orthorhombic Hf1 O8 Si1 Sn2 [Immm] by LAK => cell volume 270.6 Å³, number of atoms in the cell 24
tetragonal dicobalt boride (Co2B) [I4/mcm] by DFT-PBEsol => cell volume (Z = 4) 100.5 Å³, volume per atom 8.377 Å³
tetragonal Al2 Mg1 Se4 [I-42m] by TM => cell volume (14 atoms) 344.2 Å³, volume per atom 24.59 Å³
hexagonal Ru1 Sb2 Zr6 [P-62m] by DFT-r2SCAN => cell volume 195.9 Å³, number of formula units Z 1